{"formula": "trigonal TaNbC", "sg": "P3̄m1, #164", "xc": "DFT-PBE", "conventional cell volume [Å³]": 84.46, "number of atoms in the cell": 6}
{"formula": "cubic ZnAu₃", "sg": "Pm3̄m, #221", "xc": "rMS-RPBEl", "conventional cell volume (Z = 1) [Å³]": 65.57, "volume per atom [Å³]": 16.39}
{"formula": "orthorhombic MoNiB₂", "sg": "Pnma, #62", "xc": "SevenNet-l3i5 (machine-learned potential)", "remark": "doubtful: it relaxed to a cell whose proportions differ from the given one's by over 8%", "conventional cell volume [Å³]": 150.2, "number of atoms in the cell": 16}
{"formula": "hexagonal Zr₄Al₃C₆", "sg": "P6₃/mmc, #194", "xc": "DFT-PBEsol", "conventional cell volume [Å³]": 315.1, "number of atoms in the cell": 26}
{"formula": "hexagonal elemental ruthenium (Ru)", "sg": "P6₃/mmc, #194", "xc": "DFT-PBEsol", "conventional cell volume [Å³]": 53.45, "number of atoms in the cell": 4}
{"formula": "Ce6Pd6P17", "sg": "I-43m", "xc": "DFT-r2SCAN", "conventional cell volume (Z = 2) [Å³]": 1126, "volume per atom [Å³]": 19.42}
{"formula": "rhombohedral CdMg₃S₃Se", "sg": "R3m, #160", "xc": "DFT-PBEsol", "conventional cell volume (hexagonal axes) [Å³]": 573.7, "number of formula units Z": 3}
{"formula": "rhombohedral Pd₃Au", "sg": "R3̄m, #166", "xc": "DFT-HSE06", "conventional cell volume (hexagonal axes) [Å³]": 186.8, "number of atoms in the cell": 12}
{"formula": "tetragonal hafnium(IV) selenide (HfSe₂)", "sg": "I4̄2d, #122", "xc": "DFT-PBE", "conventional cell volume [Å³]": 427.4, "number of formula units Z": 4}
{"formula": "BaGaGe", "sg": "P-6m2", "xc": "DFT-HSE06", "conventional cell volume (Z = 1) [Å³]": 83.60}
{"formula": "triclinic arsenious sulfide (As₂S₃)", "sg": "P1̄, #2", "xc": "PET-OMAD-S+D3(BJ) (machine-learned potential)", "conventional cell volume (20 atoms) [Å³]": 425.7}
{"formula": "cubic BaSrMn₂O₆", "sg": "Fm3̄m, #225", "xc": "PET-OMat-S (machine-learned potential)", "remark": "not the ground state", "conventional cell volume [Å³]": 493.3, "number of formula units Z": 4, "volume per atom [Å³]": 12.33}
{"formula": "monoclinic InGa₂AlAs₄", "sg": "Pm, #6", "xc": "DFT-PBEsol", "conventional cell volume [Å³]": 192.2, "number of formula units Z": 1}
{"formula": "CoCu", "sg": "Pm-3m", "xc": "HISS", "remark": "doubtful", "conventional cell volume [Å³]": 25.62, "number of formula units Z": 1}
{"formula": "tetragonal SrSnTi₂O₆", "sg": "P4/mmm, #123", "xc": "DFT-PBEsol", "conventional cell volume (Z = 1) [Å³]": 118.8}
{"formula": "hexagonal BaCo₄O₇", "sg": "P6₃/m, #176", "xc": "DFT-PBEsol", "remark": "not the ground state; doubtful", "conventional cell volume [Å³]": 280.2, "number of formula units Z": 2}
{"formula": "rhombohedral CdHg₃Te₄", "sg": "R3m, #160", "xc": "Stillinger-Weber (force field)", "conventional cell volume (hexagonal axes) [Å³]": 810.6, "number of formula units Z": 3}
{"formula": "chalcopyrite magnesium silicon nitride", "xc": "PET-OMat-S+D3(BJ) (machine-learned potential)", "conventional cell volume (16 atoms) [Å³]": 168.6}
{"formula": "tetragonal Sc₂VZn", "sg": "P4/mmm, #123", "xc": "DFT-r2SCAN", "remark": "not the ground state; doubtful", "conventional cell volume [Å³]": 73.48, "number of atoms in the cell": 4}
{"formula": "trigonal Ru₂Co₅Ge₂Si₂", "sg": "P3m1, #156", "xc": "MACE-MPA-0 (machine-learned potential)", "conventional cell volume (11 atoms) [Å³]": 141.2}
{"formula": "Ba3B2Hf3O12", "sg": "P-62m", "xc": "r²SCAN+D3(BJ)-ATM", "conventional cell volume [Å³]": 283.7, "number of atoms in the cell": 20}
{"formula": "SiGe", "sg": "P63mc", "xc": "Tersoff (force field)", "conventional cell volume (8 atoms) [Å³]": 170.2, "volume per atom [Å³]": 21.27}
{"formula": "SrCaGa", "sg": "C2/m", "xc": "DFT-r2SCAN", "conventional cell volume [Å³]": 402.0, "number of atoms in the cell": 12}
{"formula": "tetragonal molybdenum trichloride oxide (MoOCl₃)", "sg": "P4̄2₁m, #113", "xc": "r²SCAN+U+rVV10", "conventional cell volume (Z = 4) [Å³]": 445.8, "volume per atom [Å³]": 22.29}
{"formula": "trigonal CoRuAl", "sg": "P3m1, #156", "xc": "DFT-HSE06", "remark": "doubtful", "conventional cell volume (6 atoms) [Å³]": 81.74, "volume per atom [Å³]": 13.62}
{"formula": "monoclinic Sr₅Zn₂", "sg": "C2/c, #15", "xc": "DFT-PBEsol", "conventional cell volume [Å³]": 1106, "number of atoms in the cell": 28}
{"formula": "monoclinic (C₂H₁₀N₂)(Br₂)Br₂", "sg": "C2/c, #15", "xc": "r²SCAN+rVV10", "conventional cell volume (72 atoms) [Å³]": 923.0}
{"formula": "InLiO", "sg": "P-42m", "xc": "DFT-r2SCAN", "conventional cell volume (12 atoms) [Å³]": 197.2, "volume per atom [Å³]": 16.44}
{"formula": "Sc4AlN5", "sg": "Cmc21", "xc": "DFT-r2SCAN", "conventional cell volume (160 atoms) [Å³]": 1773, "volume per atom [Å³]": 11.08}
{"formula": "tetragonal ordered In₀.₅Al₀.₅P", "sg": "P4̄m2, #115", "xc": "GFN1-xTB (tight binding)", "conventional cell volume (4 atoms) [Å³]": 95.01, "volume per atom [Å³]": 23.75}
{"formula": "cubic Nb₆RuZn", "sg": "Pm3̄, #200", "xc": "DFT-r2SCAN", "conventional cell volume [Å³]": 135.9, "number of formula units Z": 1, "volume per atom [Å³]": 16.99}
{"formula": "tetragonal RbYTe₄", "sg": "P4/nbm, #125", "xc": "r²SCAN+rVV10", "conventional cell volume [Å³]": 422.4, "number of atoms in the cell": 12}